Calculations on orthorhombic CsRbBa$_3$IrTa$_3$O$_{13}$ (space group #63) with r2SCAN+rVV10 yield a conventional cell volume (Z = 4) of 1285 Å³. Calculations on WMoSe6 (space group Amm2) with rVV10 yield a unit cell volume of 409.8 Å³, a number of formula units Z of 2 and a volume per atom of 25.61 Å³. Calculations on monoclinic FeBSe$_3$ (space group #12) with r2SCAN+rVV10 yield a volume of the unit cell (20 atoms) of 367.2 Å³ and a volume per atom of 18.36 Å³. With PET-OMAD-S (machine-learned potential), we obtain for monoclinic NaScAs$_2$O$_7$ (space group #5) a cell volume of 293.1 Å³ and a number of formula units Z of 2. With r2SCAN+D3(BJ)-ATM, we obtain for orthorhombic SrCu$_3$O$_4$ (space group #65) a unit cell volume of 209.4 Å³ and a number of formula units Z of 2. With DFT (PBEsol), we obtain for ScAl3Ga2N6 (space group P3m1) a unit cell volume (12 atoms) of 136.4 Å³. With r2SCAN meta-GGA, we obtain for hexagonal Na$_2$O (space group #194) a volume of the conventional unit cell (Z = 2) of 132.3 Å³. Calculations on orthorhombic Y$_3$AsS$_2$ (space group #71) with SevenNet-l3i5 (machine-learned potential) yield a unit cell volume (Z = 2) of 268.9 Å³.